Computed values

According to vdW-DF2, SrSn4S5 (Immm, no. 71) has a cell volume (Z = 2) of 561.4 Å³ and a volume per atom of 28.07 Å³.